First-principles data

At the Boltzmann equation in PET-MAD, on a structure that the potential relaxed and DFT didn't level, LaSbO4 (space group C2/c, #15) (temperature: 300) shows a ratio of coherences' conductivity κC to total lattice thermal conductivity at 300 K (Boltzmann equation, machine-learned force field) of 6 %, a four-phonon scattering fraction for heat-carrying phonons at 300 K (BTE, MLIP) of 6 % and a phonon mean-free-path at a normalised accumulated thermal conductivity of 0.5 at 300 K (Peierls–Boltzmann equation, ML interatomic potential) of 22.9 nm.